Computed values

At the r²SCAN level, LaIr$_3$P (I4mm, tetragonal) shows an electric field gradient asymmetry η at the lanthanum nucleus of 0.00, an EFG tensor eigenvalue V$_{zz}$ for P of -3.59 ×10²¹ V/m² and an electric field gradient asymmetry η at the phosphorus nucleus of 0.00. According to r²SCAN, Hf3IrC (Cmcm) has an electric field gradient asymmetry η at the carbon nucleus of 0.92. At the r²SCAN level, Sr$_4$ScTi$_3$O$_{12}$ (Im-3m, cubic) shows an electric field gradient asymmetry η at the titanium nucleus of 0.00, an unsigned quadrupole coupling constant (QCC) of Ti of 31.9 MHz and a highest pure quadrupole resonance frequency of titanium of 6.84 MHz. According to r²SCAN, HfCuAu (P4/mmm, tetragonal) has an electric field gradient asymmetry η at the copper nucleus of 0.00. At the r2SCAN+rVV10 level, BaIrSi (P4/nmm, tetragonal) shows an electric field gradient asymmetry η at the barium nucleus of 0.00 and an electric field gradient asymmetry η at the silicon nucleus of 0.00. According to r²SCAN, SrCa2Ge (Cmcm) has an electric field gradient asymmetry η at the germanium nucleus of 0.99. At the r²SCAN level, LaNiAuSi$_2$ (I-4m2, tetragonal) shows an electric field gradient asymmetry η at the lanthanum nucleus of 0.00, an EFG tensor eigenvalue V$_{zz}$ for Ni of 0.22 ×10²¹ V/m² and an electric field gradient asymmetry η at the nickel nucleus of 0.00. At the r²SCAN level, La$_2$MnIr$_4$Ge$_3$ (P-4m2, tetragonal) shows an electric field gradient asymmetry η at the lanthanum nucleus of 0.98, an unsigned quadrupole coupling constant (QCC) of La of 15.9 MHz, a highest pure quadrupole resonance frequency of lanthanum of 3.05 MHz, an EFG tensor eigenvalue V$_{zz}$ for Mn of 1.89 ×10²¹ V/m² and an electric field gradient asymmetry η at the manganese nucleus of 0.00.